DFT results

With r2SCAN with HSE06 band edges, we obtain for a native oxygen interstitial (O(i)) in BaAl4O7 in Pnma, No. 62 (remark: further charges may be stable) an unpaired electron count at charge +1 of 1, an unpaired electron count at charge 0 of 0.00, an unpaired electron count at charge -1 of 1 and an unpaired electron count at charge -2 of 0.00.

Calculations on IrRh3 in Cmmm, No. 65 with HSE06 yield a V/N of 13.6 Å^3/atom.

Calculations on Ba2GeTe2Se2 in P21/m, No. 11 with an estimate of the branch point (r2SCAN+rVV10) yield a branch-point energy relative to the valence band maximum of 0.75 eV.

With r2SCAN, we obtain for DyNiGe2 in Immm, No. 71 a volume-specific absorption cross-section σ_abs/V of a small sphere in H₂O (400–700 nm) of 14 μm²/μm³ and a volume-specific absorption cross-section σ_abs/V of a small sphere in H₂O (700–1350 nm) of 5.7 μm²/μm³.

With r2SCAN, we obtain for La6Pd2N in P21/c an interstitial electron count per f.u. of 0.11.

Calculations on KNaCa2Cl6 in R3, No. 146 with r2SCAN+rVV10 shifted to the HSE06 gap yield a photon energy at which the direct absorption coefficient reaches 1 μm⁻¹ of 6.93 eV, a theoretical offset of the absorption onset above the band gap of 0.05 eV, a photon energy at which the direct absorption coefficient reaches 10 μm⁻¹ of 7.57 eV, an α_dir(589 nm) of 0.00 per μm and a photovoltaic efficiency limit of a 0.5 μm film from direct optical transitions of 0.0 %.

With r2SCAN+rVV10, we obtain for Rb4CdBr6 in R-3c, No. 167 a specific heat at constant volume at 298 K of 0.290 J g⁻¹ K⁻¹.

With r2SCAN, we obtain for Y3Co7Al2 in R-3m a bulk modulus B of 117 GPa.

Calculations on parawollastonite (CaSiO3) in P21/c with r2SCAN yield a F_vib including zero-point energy at 50 K of 85 meV/atom, a F_vib including zero-point energy at 100 K of 84 meV/atom, a F_vib including zero-point energy at 200 K of 77 meV/atom, a F_vib including zero-point energy at 298 K of 63 meV/atom, a F_vib including zero-point energy at 600 K of -11 meV/atom and a F_vib including zero-point energy at 1000 K of -162 meV/atom.

With r2SCAN, we obtain for BaBiTaO6 in P-31c, No. 163 (for T = 600 K) a volumetric specific heat at constant volume of 2.33 MJ/(m³ K) and a percentage ratio of third-order to harmonic forces under classical thermal sampling of 22.

Calculations on 1T-ZrS2 in P-3m1 with r2SCAN+SOC (remark: The undoped crystal's own electrons and holes change the coefficient by 10 μV/K or more up to 10¹⁸ per cm³ at 900 K, and the second set's often at heavier doping and lower temperature too. Those values hang on the gap, and on giving electrons and holes the same relaxation time. r2SCAN usually makes a gap too narrow. HSE06 gives these bands a gap of 1.66 eV) yield an undoped electrical conductivity over relaxation time at 600 K of 0.00020 ×10¹⁸ per Ω m s and an undoped electrical conductivity over relaxation time at 900 K of 0.015 ×10¹⁸ per Ω m s.

Calculations on the Ca2V2O7 (010) surface in C2/m, No. 12 (Ca termination above 2 O) with r2SCAN yield a shift of the outer Ca atoms toward the vacuum, relative to the slab midplane of -0.25 Å.

With r2SCAN+rVV10, we obtain for ZnSe2(100)/KCl(100) an interfacial work of separation of 0.258 J/m^2, a shortest interatomic distance across the interface of 3.30 Å and an interface dipole of 0.593 eV.

Calculations on TbNi2Si2 in P4/nmm, No. 129 with r2SCAN yield a calculated density of 7.52 g cm⁻³ and an electronic DOS g(EF) of 0.505 per eV per atom.

Calculations on Co4Pd3 in I4/mmm with r2SCAN yield a N(EF) of 0.77 per eV per atom.

Calculations on CaTiC in Cmcm with r2SCAN yield a V/N of 21.5 Å^3/atom.